Calculated properties

We ran DFT (r2SCAN) on Pd3PtGa intermetallic in No. 62 and found that its density of states at the Fermi level is 0.77 per eV per atom. We ran r2SCAN shifted to the HSE06 gap on lithium terbium holmium selenide (Li3Tb2HoSe6) in No. 12 and found that its refractive index at 589 nm normal to the ab plane is 2.54, its real part of the refractive index for E ∥ a at 589 nm is 2.69 and its refractive index n_b at 589 nm is 2.69. When VSbTe4 in No. 12 is calculated with r2SCAN+rVV10, the occupation n_3d per V atom is 3.8, the band center ε_3d − E_F of occupied V states is -1.48 eV, the occupation n_5s per Sb atom is 1.7, the band center ε_5s − E_F of occupied Sb states is -9.44 eV, the occupation n_5p per Sb atom is 2.8 and the occupation n_5s per Te atom is 1.9. We ran DFT (LDA) on Mg4Pd3In intermetallic in No. 123 (remark: doubtful: it includes the strain energy of another functional's geometry) and found that its formation energy is -0.57 eV per atom. When strontium iron niobium oxide (Sr4FeNbO8) in No. 65 is calculated with hybrid DFT (HSE06), the maximum absolute site-projected moment within Fe spheres is 4.02 μB and the maximum absolute site-projected moment within O spheres is 0.14 μB. When CrN(100) on an AgGaS2(101) substrate is calculated with r2SCAN+rVV10 with HSE06 band edges, the valence band lineup (film measured from the substrate) is 0.369 eV and the conduction band lineup (film measured from the substrate) is -0.283 eV. When NbAsP in No. 129 is calculated with DFT-PBEsol (remark: without LO-TO splitting), the top zone-centre optical mode is 362 1/cm. We ran HSE06 + SOC on holes in β-Ga2Se3 in Cc and found that its peak thermoelectric power factor per relaxation time at room temperature is 6.6 ×10¹⁰ W/(m K² s), its peak thermoelectric power factor per relaxation time at 600 K is 17 ×10¹⁰ W/(m K² s) and its peak thermoelectric power factor per relaxation time at 900 K is 26 ×10¹⁰ W/(m K² s). When SnCdSbP in No. 24 is calculated with r2SCAN + SOC (remark: The undoped crystal's own electrons and holes change the coefficient by 10 μV/K or more up to 10¹⁸ per cm³ at 300 K, up to 10¹⁹ at 600 K and up to 10²⁰ at 900 K, and the second set's often at heavier doping and lower temperature too. Those values, of which some even have their sign reversed, hang on the gap, and on giving electrons and holes the same relaxation time. r2SCAN usually makes a gap too narrow. HSE06 gives these bands a gap of 0.28 eV), the intrinsic S at room temperature (DOS scattering model) is -65 uV/K, the intrinsic S at T = 600 K (DOS scattering model) is -37 uV/K and the intrinsic S at T = 900 K (DOS scattering model) is -27 uV/K. When Nb5SiB2 in No. 140 is calculated with DFT (r2SCAN), the ε_2^inter(0.5 eV) is 44, the ε_2^inter(0.75 eV) is 46, the ε_2^inter(1 eV) is 41, the ε_2^inter(1.25 eV) is 33, the ε_2^inter(1.5 eV) is 29 and the ε_2^inter(2 eV) is 22. When CuLaBaTe2S in No. 63 is calculated with r2SCAN+rVV10, the mean Ba Bader volume is 27.6 Å³, the mean La Bader volume is 21.7 Å³, the mean Cu Bader volume is 16.2 Å³, the mean Te Bader volume is 41.5 Å³ and the mean S Bader volume is 28.5 Å³. We ran DFT-PBEsol on Ti3Ru2In3 intermetallic in No. 189 and found that its volume is 17.2 Å^3/atom.